DFT results

According to r2SCAN, PdGa8 (I4/mmm) has an unscreened Drude ħω_p of 9.21 eV, a lowest unscreened intraband plasma energy over electric-field directions of 8.68 eV, a position of the lowest plasmon resonance of 13.62 eV, a plasmonic quality factor −ε1/ε2 at 633 nm of 1.9, a solar absorptance αs (opaque) of 11 % and a visible transmittance T_vis at a film thickness of 10 nm of 12 %.

At the r2SCAN level, Er2CrS4 (Pca2_1) shows an average electron effective mass of 0.64 m0.

According to PET-OMat-S (machine-learned potential), Ag3Mn3VSe8 (R-3m) has a lowest optical phonon frequency at Γ (imaginary shown as negative) of 28.96 1/cm.

Measurements on MoO3 (molybdite, orthorhombic, Pnma) find a density of 4.692 g/cm³ (294 K). At the r²SCAN+U level, beta′-MoO3 (P2_1/c) shows a crystallographic density Dx of 4.47 g/cm3 and a formation energy ΔEcp relative to the most competing phases of -37 meV/atom.

At the r²SCAN+rVV10 level, Sr2CaBiN (P4/mmm) shows an in-plane electron effective mass m*ab of 0.13 m0 and an electron mass parallel to the c-axis of 0.35 m0.

At the r2SCAN level, Ti3IrGa2 (C2/c) shows a σ_abs/V for a small spherical nanoparticle in water at λ = 400–700 nm of 12 μm²/μm³ and a σ_abs/V for a small spherical nanoparticle in water at λ = 700–1350 nm of 4.1 μm²/μm³.

At the r²SCAN with HSE06 band edges level, the strontium self-interstitial in SrBe3O4 (P-62c) shows a number of unpaired electrons (q = +2) of 0.00, a number of unpaired electrons (q = +1) of 1 and a number of unpaired electrons (q = 0) of 0.00.

At the r²SCAN+rVV10 level, glassy Si:H (62 at.% Si and 38 at.% H, 1.868 g/cc) (remark: a learned potential made the glass; this method failed its lab check; its conductivities tend to be low) shows a harmonic (Allen-Feldman) thermal conductivity at 100 K of 0.302 W m⁻¹ K⁻¹, a harmonic (Allen-Feldman) thermal conductivity at 150 K of 0.381 W m⁻¹ K⁻¹, a harmonic (Allen-Feldman) thermal conductivity at 200 K of 0.431 W m⁻¹ K⁻¹, a harmonic (Allen-Feldman) thermal conductivity at 250 K of 0.463 W m⁻¹ K⁻¹, a harmonic (Allen-Feldman) thermal conductivity at 400 K of 0.510 W m⁻¹ K⁻¹ and a harmonic (Allen-Feldman) thermal conductivity at 500 K of 0.523 W m⁻¹ K⁻¹.